Crystal; Space group; Method; Result
AuBaMg₃; Pm3̄m, cubic; r2SCAN; "bare intraband plasma frequency ħω_p 2.91 eV; lowest plasmon frequency 7.95 eV; negative of the ratio of the real to the imaginary part of the permittivity at 633 nm 0.02; solar absorptance α_s (opaque) 47 %; daylight transmission at 10 nm thickness 26 %; average imaginary part of the interband relative permittivity (800–2500 nm) 21"
As₄ScY₃; Cmmm, orthorhombic; r2SCAN; "bare intraband plasma frequency ħω_p 1.91 eV; lowest plasmon frequency 16.38 eV; solar absorptance α_s (opaque) 61 %; daylight transmission at 10 nm thickness 37 %; spectral extent of optical hyperbolicity 0.00 eV; average imaginary part of the interband relative permittivity (800–2500 nm) 6.4"
nickel monoaluminide (NiAl); P2₁3, cubic; r2SCAN; "bare intraband plasma frequency ħω_p 2.84 eV; lowest plasmon frequency 18.73 eV; solar absorptance α_s (opaque) 46 %; daylight transmission at 10 nm thickness 26 %; average imaginary part of the interband relative permittivity (800–2500 nm) 38"
LaNOV; P4/nmm, tetragonal; r2SCAN; "bare intraband plasma frequency ħω_p 3.27 eV; minimum principal-axis bare plasma energy ħω_p,min 0.82 eV; lowest plasmon frequency 10.27 eV; solar absorptance α_s (opaque) 54 %; spectral extent of optical hyperbolicity 0.52 eV"